First-principles data

## MgMn2SiO6 (R3)
MACE-MPA-0 (machine-learned potential) results
remark: not the ground state
volume of the conventional unit cell (hexagonal axes, 30 atoms): 300.0 Å³

## ScInYN3 (C2/m)
DFT (LDA) results
volume of the unit cell (24 atoms): 298.0 Å³

## HfNbN2 (P4/mmm)
DFT (r2SCAN) results
conventional cell volume: 45.00 Å³
number of atoms in the cell: 4

## HfPdGe (P-62m)
DFT (r2SCAN) results
unit-cell volume: 151.7 Å³
number of atoms in the cell: 9
volume per atom: 16.85 Å³

## PbGe3Te4 (R3m)
DFT (r2SCAN) results
volume of the unit cell (hexagonal axes): 743.6 Å³
number of atoms in the cell: 24
volume per atom: 30.98 Å³

## cubic Na3SbSe4
PET-OMat-S (machine-learned potential) results
unit cell volume (Z = 2): 432.2 Å³

## Fe2Ni (C2/m)
MEAM (force field) results
volume of the unit cell (Z = 4): 139.4 Å³
volume per atom: 11.62 Å³

## MgAuZn2Se4 (I-42m)
PET-OMAD-S (machine-learned potential) results
cell volume V (Z = 2): 379.8 Å³

## AlIn3SbAs3 (R3m)
MACE-MPA-0 (machine-learned potential) results
unit cell volume (hexagonal axes): 708.7 Å³
number of formula units Z: 3

## AlB2-type TiB2 (P6/mmm)
PET-OMat (a learned potential that was trained on PBE), at its own relaxed structure and not DFT's results
conventional cell volume (3 atoms): 25.71 Å³

## MoMn2Al (Fm-3m)
LAK results
remark: doubtful
unit cell volume (Z = 4): 245.1 Å³

## TiP (Fm-3m)
DFT (r2SCAN) results
volume of the unit cell (8 atoms): 123.8 Å³
volume per atom: 15.47 Å³